tetragonal Pt₆CuGa [P4/mmm] / r²SCAN / principal component of the electric field gradient at the copper site -0.26 ×10²¹ V/m² / copper electric field gradient (EFG) asymmetry parameter 0.00 / Cu NQCC (absolute value) 1.39 MHz / highest-frequency Cu NQR line 0.697 MHz / principal component of the electric field gradient at the gallium site -0.50 ×10²¹ V/m² / gallium electric field gradient (EFG) asymmetry parameter 0.00
TiNi12Si3 [P4/mmm] / r²SCAN / principal component of the electric field gradient at the titanium site 1.03 ×10²¹ V/m² / titanium electric field gradient (EFG) asymmetry parameter 0.00 / Ti NQCC (absolute value) 6.15 MHz / highest-frequency Ti NQR line 1.32 MHz
Hg3HfTe2F6 [P-3m1] / r2SCAN+rVV10 / principal component of the electric field gradient at the fluorine site 2.77 ×10²¹ V/m² / fluorine electric field gradient (EFG) asymmetry parameter 0.45
Cs2KPuO5 [Immm] / r2SCAN+U / principal component of the electric field gradient at the cesium site -16.6 ×10²¹ V/m² / cesium electric field gradient (EFG) asymmetry parameter 0.05 / Cs NQCC (absolute value) 1.38 MHz / highest-frequency Cs NQR line 0.296 MHz / principal component of the electric field gradient at the potassium site 2.91 ×10²¹ V/m² / potassium electric field gradient (EFG) asymmetry parameter 0.10